Computed values

When monoclinic barium lanthanum fluoride BaLa₂F₈ (C2/m) is calculated with r2SCAN, the theoretical smallest direct gap is 7.12 eV. We ran r2SCAN with HSE06 band edges on N on O's site in Sr3Ge2B6O16 (P-1) (site 2i at 0.29 0.96 0.69) and found that its zero-phonon line for electron capture in charge state 0 is 4.14 eV, its lattice relaxation energy for electron capture by the 0 charge state is 1.25 eV, its mean phonon energy Eph for capture of an electron by the 0 charge state is 87 meV, its configuration-coordinate crossing-point barrier for electron capture by the 0 charge state is 1.66 eV, its emission peak energy for radiative electron capture in charge state 0 is 2.89 eV and its emission linewidth at room temperature for electron capture by the 0 charge state is 0.80 eV. When orthorhombic Ba₃AgAu intermetallic (Pnma) is calculated with r2SCAN+rVV10, the K0 is 22 GPa. We ran r2SCAN on BaGdSi4N7 (P63mc) and found that its ΔE_hull is 10 meV atom⁻¹, its cohesive energy is 5.91 eV/atom and its mass per unit volume is 5.27 g/cc. When Rb2TeO3 (P321) (-1.5% biaxial strain in the (0001) plane) is calculated with PET-OMAD-S (machine-learned potential), the lowest Γ-point phonon frequency excluding acoustic modes (imaginary reported as negative) is 56.65 cm-1. We ran r2SCAN on Zr2Ti3Co2 (C2/m) and found that its closest Ti–Co contact distance is 2.35 angstrom and its closest Zr–Co contact distance is 2.86 angstrom. We ran r2SCAN+rVV10 on triclinic C₂₁H₁₄BrClN₂ (P1̄) and found that its zz component of the Br electric-field-gradient tensor in its principal axis system is 73.8 ×10²¹ V/m², its ηQ(Br) is 0.10, its Br quadrupolar coupling magnitude is 551 MHz, its highest ν_NQR(Br) is 276 MHz, its zz component of the Cl electric-field-gradient tensor in its principal axis system is 34.6 ×10²¹ V/m² and its ηQ(Cl) is 0.12. When monoclinic BiBSe₃O₉ (P2₁/c) is calculated with HSE06, the theoretical smallest direct gap is 4.81 eV, the theoretical fundamental gap including spin–orbit effects is 4.11 eV and the theoretical direct band gap with SOC is 4.16 eV. We ran r2SCAN+rVV10 on amorphous (SnO₂)₀.₇(MgO)₀.₃ (remark: a learned potential made the glass) and found that its dens. is 5.84 g/cc. We ran r2SCAN on monoclinic yttrium zirconium nitride YZr₅N₄ (C2/m) and found that its shear modulus μ is 105 GPa, its modulus of elasticity is 263 GPa, its Poisson's ratio (μ) is 0.25, its mass per unit volume is 6.59 g/cc, its bulk modulus is 178 GPa and its universal anisotropy is 0.14. We ran HSE06 on Se substituting for Sb (site 1 of 3) in In8P5Sb3 (P1) (1 in 6) (remark: doubtful: it includes the strain energy of another functional's geometry) and found that its substitution energy E_sub is -0.30 eV. When BAs (110) covered by PrHg (110) is calculated with r2SCAN+rVV10 (remark: this method failed a lab check: work of separation), the work of separation is 1.81 J m-2.